Formula  Symmetry  System  Functional  Remark  Result
BiV5O10  P1  -  r²SCAN+U  -  magnetic moment per atom 0.44 Bohr magnetons per atom
SrCoPdO6  P-31m  uniaxial ε_[0001] = +2%, ε_⊥ = 0  optPBE-vdW  doubtful: a missing or small moment may come from starting with too little spin, or none  N(E) within ~0.4 eV of E_F 0.699 states/eV per atom; spin polarization P close to the Fermi level -21.36 %
CuSnVS4  Imma  -  HSE06  -  calculated energy band gap 0.74 eV
Be2GeSiAs4  I-4  silicon-site vacancy, under the most favorable growth conditions for the defect  r²SCAN with HSE06 band edges  -  ΔH_f (E_F = E_VBM + E_g/2) 1.96 eV
Ga3AlN2As2  Cm  -  PBEsol  -  cell volume per atom 16.3 Å³/atom
SrMg2ZnSn  I4mm  -  r²SCAN  -  magnitude of C_Q(Mg) 2.50 MHz; frequency of the uppermost Mg NQR line 0.666 MHz; V_zz(Zn) -3.20 ×10²¹ V/m²; η of the EFG at Zn 0.00; magnitude of C_Q(Zn) 9.44 MHz; frequency of the uppermost Zn NQR line 2.83 MHz
Sc4In2O(001) surface  I4/mmm  22.6 Å slab  vdW-DF  doubtful: it includes the strain energy of another functional's geometry  surface energy σ 0.79 J/m2
HgGa4P4Se  R3m  Si on Ga's site, site 3a at 0 0 0.8, in the growth that favours it most  r²SCAN with HSE06 band edges  -  ΔH_f (E_F = E_VBM + E_g/2) 0.50 eV
CsC4O3N2H4I  P-1  -  r²SCAN  without LO-TO splitting  ω_max(Γ) 3221 cm^-1
Nb4SiBi2  -  (100)-cut slab, thickness ≈ 10 Å, indices referred to the ordered cell, V substituted for the outermost Nb  HSE06  doubtful  E_vac − E_F 4.64 eV
Y3NiGa5  P-62m  -  r²SCAN  -  ε′(633 nm) 2.3; optical dielectric constant (imaginary part, 633 nm) 27
Y4PtTe  Pnma  -  r²SCAN  -  cell volume per atom 26.9 Å³/atom
Ge5S3Se6Te  P3m1  -  rev-vdW-DF2  -  cell volume per atom 22.4 Å³/atom
K2CuF4  Cmce  -  r²SCAN  -  electron effective mass along c 4.2 m_0; effective electron mass in the b direction 4.7 m_0
LiCaNpN3  P21/m  -  r²SCAN  -  energy above the hull (EAH) 82 meV/atom; cohesion energy 4.91 eV/atom; density ρ 6.33 g/cc; ΔH_f (incl. SOC) -1.221 eV/atom
Bi2Cu3O8  P21/c  -  r²SCAN+U  -  plasma frequency ω_p 1.86 eV; Fermi-surface rms average of v_F 2.23 ×10⁵ m/s; ρλ 33.6 ×10⁻¹⁶ Ω m²; lowest free-carrier plasma energy 1.17 eV; ω_p,max 2.53 eV; ρλ along the most favorable axis 18.5 ×10⁻¹⁶ Ω m²
CaIrO3-type MgGeO3  -  hole transport  r²SCAN with spin–orbit coupling  -  900 K Seebeck coefficient when doped to 1e+18 carriers per cubic centimeter 880 uV/K; 900 K Seebeck coefficient when doped to 1e+19 carriers per cubic centimeter 682 uV/K; 900 K Seebeck coefficient when doped to 1e+20 carriers per cubic centimeter 484 uV/K; 900 K Seebeck coefficient when doped to 1e+21 carriers per cubic centimeter 289 uV/K
Nd3SbO7  Cmcm  -  r²SCAN  -  ΔH_f -3.10 eV/atom
CaAtBr  C2/m  -  r²SCAN+rVV10  -  mean atoms-in-molecules (AIM) basin volume for Ca 14.4 Å³; mean atoms-in-molecules (AIM) basin volume for At 57.4 Å³; mean atoms-in-molecules (AIM) basin volume for Br 41.6 Å³
BiSiTe3  R-3  electrons  r²SCAN with spin–orbit coupling  The undoped crystal's own electrons and holes change the coefficient by 10 μV/K or more up to 10¹⁸ per cm³ at 600 K and up to 10¹⁹ at 900 K, and the second set's often at heavier doping and lower temperature too. Those values hang on the gap, and on giving electrons and holes the same relaxation time. r2SCAN usually makes a gap too narrow. HSE06 gives these bands a gap of 0.39 eV  300 K Seebeck coefficient when doped to 1e+18 carriers per cubic centimeter -275 uV/K; 300 K Seebeck coefficient when doped to 1e+19 carriers per cubic centimeter -125 uV/K; 300 K Seebeck coefficient when doped to 1e+20 carriers per cubic centimeter -63 uV/K; 300 K Seebeck coefficient when doped to 1e+21 carriers per cubic centimeter -23 uV/K
KLaPdO3  Immm  -  TASK  -  calculated direct–fundamental bandgap difference (TASK) 0.03 eV
Ru2CrGe  Fm-3m  (100) surface, ending in 2 Ru over CrGe, from the bulk band edges  r²SCAN  -  surface ionization energy 3.64 eV
PdGa5 on InGaP2(110)  -  -  r²SCAN with HSE06 band edges  this method failed its lab check  n-type barrier height 0.97 eV; p-type barrier height 0.77 eV
NiNTe  P2_1/c  -  r²SCAN+rVV10  -  elastic stiffness C46 -6.4 GPa